Calculated properties

SnZn2SeTe2 (space group P-3m1) | DFT (r2SCAN) | unit-cell volume 146.5 Å³ | number of formula units Z 1 | volume per atom 24.42 Å³